With r²SCAN, we obtain for Na3Ni2SbO6 (C2/m) a shear modulus of 75 GPa and a modulus of elasticity of 186 GPa. Calculations on HfTeSe (C2/m) with r2SCAN+rVV10 yield a shear modulus of 21.0 GPa, a modulus of elasticity of 51.3 GPa, a Poisson coefficient of 0.22, a ρ of 7.53 g cm⁻³, a hydrostatic bulk modulus of 25.9 GPa and a universal anisotropic index of 3.0. With r2SCAN+rVV10, we obtain for P2Se7 (P-1) a shear modulus of 8.9 GPa, a modulus of elasticity of 22.3 GPa, a Poisson coefficient of 0.24, a ρ of 4.17 g cm⁻³, a hydrostatic bulk modulus of 12.8 GPa and a universal anisotropic index of 2.7. Calculations on ZnIn4P4S (R3m) with r2SCAN+rVV10 yield a shear modulus of 33 GPa and a modulus of elasticity of 85 GPa. With r²SCAN, we obtain for YPd (Pnma) a shear modulus of 28.0 GPa, a modulus of elasticity of 76.1 GPa, a Poisson coefficient of 0.36, a ρ of 7.29 g cm⁻³, a hydrostatic bulk modulus of 88.1 GPa and a universal anisotropic index of 0.47. As measured, Cs2MnF6 (Fm-3m) has a density of 4.068 g/cm³ (K2PtCl6 type, X-ray density). With r2SCAN+U, we obtain for Cs2MnF6 (caesium hexafluoromanganate(IV)) (Fm-3m) a shear modulus of 7.2 GPa, a modulus of elasticity of 19.1 GPa, a Poisson coefficient of 0.33, a ρ of 4.03 g cm⁻³, a hydrostatic bulk modulus of 18.8 GPa and a universal anisotropic index of 0.04. With r²SCAN, we obtain for Ni3TiSe2S2 (Cmm2) a shear modulus of 22.6 GPa, a modulus of elasticity of 56.6 GPa, a Poisson coefficient of 0.25, a ρ of 4.72 g cm⁻³, a hydrostatic bulk modulus of 37.7 GPa and a universal anisotropic index of 0.30. With r²SCAN, we obtain for GdZn2 (Imma) a shear modulus of 29.9 GPa, a modulus of elasticity of 77.9 GPa, a Poisson coefficient of 0.30, a ρ of 7.93 g cm⁻³, a hydrostatic bulk modulus of 64.3 GPa and a universal anisotropic index of 0.68.